First-principles data

Formula, Space group, Method, Remark, Result
Mg2 Sb1, I4/mmm, r2SCAN, "metallic, and in good metals electrons carry most of the heat", bulk over shear modulus 2.40; longitudinal sound speed 4.41 km/s; transverse sound speed 2.28 km/s; mean sound speed 2.56 km/s; Debye temperature 266 K; minimum lattice thermal conductivity 0.61 W/(m K)
Ag2 Sb1 Se4 Y1, P2/m, r2SCAN shifted to the HSE06 gap, -, refractive index at long wavelengths 3.69; electronic permittivity 13.6; refractive index at 589 nm 5.13; birefringence at long wavelengths 0.311; birefringence at 589 nm 1.250; onset of direct absorption at 1 per μm 1.49 eV